Computed values

formula & symmetry & case & theory & directionally averaged tensile surface stress [N/m] \\
\hline
(101) HfRh₄Zn₃ surface & P4/mmm & top layer half a layer of Zn, then 2 Rh & DFT (r2SCAN) & 1.4 \\
(102) HgMgSe₄Zn₂ surface & I-42m & top layer HgMgSe4Zn2, then HgMgSe4Zn2 & r2SCAN+rVV10 & 0.3 \\